With a learned potential, we obtain for glassy Si–As–Te (10 at.% Si, 48 at.% As and 42 at.% Te) a density ρ of 4.911 g/cm3, a number density (ρN) of 32.019 atoms/nm³ and a ⟨r⟩ of 2.738. With r²SCAN+rVV10, we obtain for a statistically disordered mixed crystal of In0.867Ru0.133Sb (F-43m, No. 216) an enthalpy of mixing of 40.3 meV per atom, a symmetric Margules parameter W of 0.698 eV per shared site, a density ρ of 5.87 g/cm3 and a (V − V_Vegard)/V_Vegard of -0.1 %. Calculations on the MoSi2(110)/1L MoSi2N4 junction with r²SCAN+rVV10 with HSE06 band edges (remark: this method failed a lab check: a barrier's change between two contacts, against spectra) yield a barrier height ΦBn of 0.205 eV and a barrier height ΦBp of 2.172 eV. Calculations on an ultrathin sheet of Mo3Se4Te4W (Cm, No. 8) (3 layers thick) with HSE06+D3 yield a cleaving energy of 0.43 J m-2.